Computed values

LDA run on La2ScZn(110) slab (space group P4mm), 7.5 Å slab finished: DOS within ~0.2 eV of EF = 1.301 states/eV per atom
r2SCAN+rVV10 run on 6R-TaS2 finished: DOS within ~0.2 eV of EF = 0.560 states/eV per atom
LDA run on Ta2W (space group I4/mmm) finished: DOS within ~0.2 eV of EF = 0.884 states/eV per atom, mean Fermi speed = 5.625 10⁵ m/s
HISS+SOC run on YZrAl6 (space group P-6m2) finished: DOS within ~0.2 eV of EF = 0.149 states/eV per atom